Calculated properties

hexagonal Laves phase MoBe2 by DFT (r2SCAN) -> mean Mo Bader volume 17.7 Å3, mean Be Bader volume 6.2 Å3
MgPt2P (space group #62) by DFT (r2SCAN) -> mean Mg Bader volume 5.6 Å3, mean Pt Bader volume 21.4 Å3, mean P Bader volume 14.5 Å3
K3TlAc2O6 (space group #12) by DFT (r2SCAN) -> mean K Bader volume 19.8 Å3, mean Tl Bader volume 17.8 Å3, mean Ac Bader volume 22.3 Å3, mean O Bader volume 17.0 Å3
Rb3NaAu2Sb2 (space group #6) by r2SCAN+rVV10 -> mean Rb Bader volume 29.4 Å3, mean Na Bader volume 13.0 Å3, mean Au Bader volume 35.0 Å3, mean Sb Bader volume 49.7 Å3
C3H3MnNaO6 (space group #198) by r2SCAN+U+rVV10 -> mean Na Bader volume 8.1 Å3, mean Mn Bader volume 10.4 Å3, mean H Bader volume 7.4 Å3, mean C Bader volume 6.4 Å3, mean O Bader volume 16.7 Å3
SrNi2Sn2 (space group #70) by DFT (r2SCAN) -> mean Sr Bader volume 19.7 Å3, mean Ni Bader volume 17.5 Å3, mean Sn Bader volume 27.0 Å3
BaPtSeO6 (space group #149) by DFT (r2SCAN) -> mean Ba Bader volume 25.9 Å3, mean Pt Bader volume 13.0 Å3, mean Se Bader volume 6.6 Å3, mean O Bader volume 14.0 Å3
LaCo5P3 (space group #63) by DFT (r2SCAN) -> mean La Bader volume 19.5 Å3, mean Co Bader volume 10.8 Å3, mean P Bader volume 14.7 Å3
Hf2Ir3Al9 (space group Cmcm) by DFT (r2SCAN) -> mean Hf Bader volume 15.7 Å3, mean Ir Bader volume 37.4 Å3, mean Al Bader volume 8.3 Å3
Na2Pb3ThSe6 (space group #12) by r2SCAN+rVV10 -> mean Na Bader volume 9.7 Å3, mean Pb Bader volume 25.6 Å3, mean Th Bader volume 22.3 Å3, mean Se Bader volume 36.1 Å3
Nb2Fe6B (space group #139) by DFT (r2SCAN) -> mean Nb Bader volume 13.7 Å3, mean Fe Bader volume 12.1 Å3, mean B Bader volume 8.3 Å3
EuReH9 (space group #63) by DFT (r2SCAN) -> mean Eu Bader volume 19.7 Å3, mean Re Bader volume 13.2 Å3, mean H Bader volume 7.1 Å3
C16H15N3O4 (space group #2) by r2SCAN+rVV10 -> mean C Bader volume 9.5 Å3, mean H Bader volume 5.5 Å3, mean O Bader volume 17.1 Å3, mean N Bader volume 11.1 Å3
CeSb3S6 (space group P21/m) by r2SCAN+rVV10 -> mean Ce Bader volume 19.3 Å3, mean Sb Bader volume 23.3 Å3, mean S Bader volume 27.1 Å3
PbPuF6 (space group #166) by r2SCAN+U -> mean Pb Bader volume 22.8 Å3, mean Pu Bader volume 16.7 Å3, mean F Bader volume 18.2 Å3
NaSm3GeS7 (space group #173) by DFT (r2SCAN) -> mean Na Bader volume 7.5 Å3, mean Sm Bader volume 17.8 Å3, mean Ge Bader volume 11.8 Å3, mean S Bader volume 26.7 Å3
CoIrSe6 (space group #2) by DFT (r2SCAN) -> mean Co Bader volume 10.6 Å3, mean Ir Bader volume 17.8 Å3, mean Se Bader volume 21.6 Å3
TlMnAsI6 (space group P312) by r2SCAN+U+rVV10 -> mean Tl Bader volume 32.6 Å3, mean Mn Bader volume 13.6 Å3, mean As Bader volume 18.5 Å3, mean I Bader volume 47.3 Å3
C13H10BrNO (space group #4) by r2SCAN+rVV10 -> mean C Bader volume 10.2 Å3, mean H Bader volume 5.9 Å3, mean O Bader volume 16.8 Å3, mean N Bader volume 15.1 Å3, mean Br Bader volume 35.2 Å3
Sc2Ti2BiSb (space group I4mm) by DFT (r2SCAN) -> mean Sc Bader volume 13.2 Å3, mean Ti Bader volume 16.0 Å3, mean Bi Bader volume 37.2 Å3, mean Sb Bader volume 36.1 Å3
Lu3Pd2Ga9 (space group #71) by DFT (r2SCAN) -> mean Lu Bader volume 15.3 Å3, mean Pd Bader volume 19.4 Å3, mean Ga Bader volume 17.6 Å3
K3Fe2Cl8 (space group #2) by r2SCAN+U+rVV10 -> mean K Bader volume 22.1 Å3, mean Fe Bader volume 12.0 Å3, mean Cl Bader volume 34.2 Å3
La2YbNiPt2Pb3 (space group #38) by DFT (r2SCAN) -> mean La Bader volume 21.6 Å3, mean Yb Bader volume 16.8 Å3, mean Ni Bader volume 16.4 Å3, mean Pt Bader volume 28.0 Å3, mean Pb Bader volume 26.8 Å3
Li4CrVTe2O12 (space group #1) by DFT (r2SCAN) -> mean Li Bader volume 2.9 Å3, mean Cr Bader volume 7.7 Å3, mean V Bader volume 6.4 Å3, mean Te Bader volume 8.6 Å3, mean O Bader volume 12.6 Å3
Pb5I2F8 (space group #160) by r2SCAN+rVV10 -> mean Pb Bader volume 21.2 Å3, mean I Bader volume 42.5 Å3, mean F Bader volume 13.3 Å3
TlNbOCl4 (space group #5) by r2SCAN+rVV10 -> mean Tl Bader volume 28.4 Å3, mean Nb Bader volume 10.4 Å3, mean O Bader volume 14.7 Å3, mean Cl Bader volume 28.3 Å3
Ag2ScGaSe4 (space group #82) by r2SCAN+rVV10 -> mean Ag Bader volume 23.5 Å3, mean Sc Bader volume 12.7 Å3, mean Ga Bader volume 14.4 Å3, mean Se Bader volume 33.1 Å3
Na3Ti2VSe6 (space group #12) by DFT (r2SCAN) -> mean Na Bader volume 9.3 Å3, mean Ti Bader volume 10.3 Å3, mean V Bader volume 11.6 Å3, mean Se Bader volume 32.3 Å3
Al2UO6 (space group #12) by DFT (r2SCAN) -> mean Al Bader volume 3.2 Å3, mean U Bader volume 13.8 Å3, mean O Bader volume 12.7 Å3
lithium tantalate (space group #167) by DFT (r2SCAN) -> mean Li Bader volume 3.3 Å3, mean Ta Bader volume 8.9 Å3, mean O Bader volume 13.6 Å3
Nb5V (space group Cmmm) by DFT (r2SCAN) -> mean Nb Bader volume 18.1 Å3, mean V Bader volume 14.2 Å3
Na2PtSe3 (space group #12) by DFT (r2SCAN) -> mean Na Bader volume 9.6 Å3, mean Pt Bader volume 18.0 Å3, mean Se Bader volume 31.9 Å3